First-principles data

Compound	Symmetry	Theory	Density of states at the Fermi level with spin-orbit coupling [per eV per atom]
monoclinic Hf4CoCuAs2	Pm	r2SCAN	0.52